Calculated properties

Within r²SCAN+rVV10 with HSE06 band edges, CaI₂ (0001) (P3̄m1) on top of ScAlN₂ (100) (Pmc2₁) [wurtzite (11-20)] is found to have a valence offset (film less substrate) of -3.10 eV and a conduction offset (film less substrate) of -3.03 eV.